First-principles data

Task: estimate the DFT-HSE06 result for tetragonal CdKO2Rb (I4mm, no. 107).
Answer: cell volume (10 atoms) 236.4 Å³ and volume per atom 23.64 Å³

Task: estimate the r²SCAN+rVV10 result for rhombohedral MgNd5 (R32, no. 155).
Answer: cell volume (hexagonal axes) 585.0 Å³ and number of formula units Z 3